Simulation summary

r2SCAN gives Sc8Ni2Rh [No. 12] a reflectance (λ = 450 nm) of 45 %, a reflectance (λ = 550 nm) of 46 %, a reflectance (λ = 633 nm) of 49 % and a reflectance (λ = 650 nm) of 49 %.
r2SCAN predicts that Ba2Pd2Al [No. 43] has a magnitude of the Pd quadrupole coupling constant of 157 MHz, a max. NQR freq. (Pd) of 43.2 MHz, a zz component of the Al electric-field-gradient tensor in its principal axis system of -1.60 ×10²¹ V/m², an EFG asymmetry parameter η at the Al site of 0.84, a magnitude of the Al quadrupole coupling constant of 5.68 MHz and a max. NQR freq. (Al) of 1.54 MHz.
r2SCAN predicts that SrCuMnSe3 [Cmcm] has a calculated E_gap of 0.00 eV.
r²SCAN+U predicts that Sr2YCu2CoO7 [Ima2] has an average Bader volume of Sr of 16.3 Å³, an average Bader volume of Y of 11.8 Å³, an average Bader volume of Cu of 9.6 Å³, an average Bader volume of Co of 10.7 Å³ and an average Bader volume of O of 13.3 Å³.
HSE06 predicts that Zr2VMo3N6 [No. 149] has a formation energy of -0.82 eV/atom.
PBEsol predicts that Ta4Mo3 [No. 107] has an average volume per atom of 16.5 Å^3/atom.
r²SCAN+rVV10 gives Ba2CdSe3 [Pnma] an average Bader volume of Ba of 27.8 Å³, an average Bader volume of Cd of 20.4 Å³ and an average Bader volume of Se of 36.7 Å³.
r²SCAN+rVV10 predicts that InSe(0001) [P63/mmc] grown on BaZrO3(100) [Pm-3m] has an ideal work of separation of 0.355 J/m^2, a shortest film–substrate distance of 3.20 Å and an interfacial dipole of -0.0953 eV.
HSE06+SOC gives mobile electrons in C4H10CuIN2 [No. 12] a thermopower at room temperature for a doping level of 1e+18 cm⁻³ of -449 μV K⁻¹, a thermopower at room temperature for a doping level of 1e+19 cm⁻³ of -255 μV K⁻¹, a thermopower at room temperature for a doping level of 1e+20 cm⁻³ of -94 μV K⁻¹ and a thermopower at room temperature for a doping level of 1e+21 cm⁻³ of -28 μV K⁻¹.
r2SCAN gives CaFe2Ge3 [No. 63] an AFM–PM transition temperature T_N of 1000 K, a MFA critical temperature T_c of 1430 K, a Curie–Weiss θ of 223 K, a magnon bandwidth of 581 meV, a largest spin-wave velocity of 90 km s⁻¹ and a lowest magnon velocity of 71 km s⁻¹.
r2SCAN gives Sr2Cu3Ge [No. 69] a spectral extent of optical hyperbolicity of 0.24 eV and an average interband ε₂ between 800 and 2500 nm of 30.
r2SCAN gives antiperovskite SrPt3P a first-neighbor distance r(Pt–P) of 2.24 Å and a first-neighbor distance r(Sr–Pt) of 3.01 Å.
r2SCAN predicts that SrAg6In4 [No. 174] has a volume-specific absorption cross-section σ_abs/V of a small sphere in H₂O (400–700 nm) of 21 μm²/μm³ and a volume-specific absorption cross-section σ_abs/V of a small sphere in H₂O (700–1350 nm) of 2.6 μm²/μm³.
r²SCAN+U predicts that Sr2FeRhO6 [No. 225] has an absorptive part of the interband relative permittivity at 3 eV of 2.7 and an absorptive part of the interband relative permittivity at 5 eV of 2.2.
r2SCAN predicts that Ca3LaPt8 [R3m] has a calculated E_gap of 0.00 eV.
r²SCAN+rVV10 with HSE06 band edges gives F on Se's site in Cd4TeSeS2 [I-42m] (in the growth that favours it most) a formation energy (charge +1, Fermi level at VBM) of -0.12 eV, a formation energy (charge 0, Fermi level at VBM) of 1.27 eV and a formation energy (charge -1, Fermi level at VBM) of 2.46 eV.
r2SCAN gives α-cesium fluorosulfite a bandgap pressure coefficient α_P of -32.2 meV/GPa, a calculated dE_g/d ln V of 0.51 eV, a calculated volume deformation potential of the minimum direct band gap of 0.60 eV and a K of 15.7 GPa.
r2SCAN predicts that Hf3N [No. 182] has an average interband ε₂ between 800 and 2500 nm of 37.
r²SCAN+rVV10 gives Mg(HSeO3)2·4H2O [C2/c] a u_rms(Se) along a at 298 K of 0.125 Å, an rms vibrational amplitude of Se in the b direction at 298 K of 0.130 Å, a Se c-axis RMS displacement at 298 K of 0.114 Å, a u_rms(O) along a at 298 K of 0.157 Å, an rms vibrational amplitude of O in the b direction at 298 K of 0.163 Å and an O c-axis RMS displacement at 298 K of 0.156 Å.
r2SCAN predicts that La2CoGa [No. 63] has a ρλ product along the least favorable axis of 24.9 ×10⁻¹⁶ Ω m².
r²SCAN+rVV10 with HSE06 band edges predicts that the point defect V_C in C16H14N4O6 [No. 14] (4e site (0.31, 0.65, 0.2), in equilibrium with the decomposition products of the host) (remark: further charges may be stable) has a formation energy (charge 0, Fermi level at VBM) of 0.61 eV.
r2SCAN predicts that Ba2Ga3Ge [Pmm2] has a second-order elastic constant C44 of 31.8 GPa, a second-order elastic constant C55 of 42.3 GPa and a second-order elastic constant C66 of 32.1 GPa.
r2SCAN gives Cu3Sb (tricopper antimonide) [No. 194] a ρλ product along the least favorable axis of 16.6 ×10⁻¹⁶ Ω m².
r2SCAN gives RuCuZn2 [No. 123] a calculated E_gap of 0.00 eV.
r²SCAN+D3(BJ) gives C6H8Cl6Cu2N4 [P-1] (-1.6% biaxial strain in the (001) plane) (remark: not the ground state; doubtful) a conduction-band effective mass of 2.89 mₑ.
r2SCAN predicts that La5Si2BO13 [No. 6] has an average Bader charge of La of 2.21 e, an average Bader charge of Si of 3.30 e, an average Bader charge of B of 2.41 e and an average Bader charge of O of -1.54 e.
r2SCAN gives In4Sn4Bi3Sb [No. 215] (pressure: 0.5 GPa) a unit-cell edge length a of 7.336 Å, a crystallographic density D_x of 7.077 g/cc, a mean distance to the closest neighbouring atom of 3.154 Å, a shortest center-to-vertex distance in the Bi coordination polyhedron of 3.201 Å, a maximum first-shell bond length around bismuth of 3.201 Å and a ΔV/V_0 of -1.289 %.
r2SCAN gives Na6PdAu2 [No. 166] a formation energy of -0.20 eV/atom.
HSE06+SOC gives holes in the valence band of Sn3(PO4)F3 [No. 146] a thermopower at 600 K for a doping level of 1e+18 cm⁻³ of 808 μV K⁻¹, a thermopower at 600 K for a doping level of 1e+19 cm⁻³ of 610 μV K⁻¹, a thermopower at 600 K for a doping level of 1e+20 cm⁻³ of 411 μV K⁻¹ and a thermopower at 600 K for a doping level of 1e+21 cm⁻³ of 212 μV K⁻¹.
r2SCAN gives Hf5VN6 [No. 12] a second-order elastic constant C46 of 44.5 GPa.
r2SCAN gives La3AuAl3 [No. 12] a second-order elastic constant C11 of 87.5 GPa, a second-order elastic constant C12 of 42.0 GPa, a second-order elastic constant C13 of 34.8 GPa, a second-order elastic constant C22 of 97.2 GPa, a second-order elastic constant C23 of 31.4 GPa and a second-order elastic constant C33 of 74.0 GPa.
r²SCAN+U+rVV10 gives CH10Cl3MnNO2 [No. 14] a DOS effective mass m_d* of the conduction band of 0.57 mₑ, an effective DOS N_c (T = 300 K) of 1.1e+19 per cm³, an energy offset of the next same-spin conduction band of 0.20 eV, a density of states effective mass of holes of 25 mₑ, a 300 K effective density of valence-band states N_V of 3.1e+21 per cm³ and an E(VB) − E(VB−1) in the spin channel of the valence-band maximum of 0.00 eV.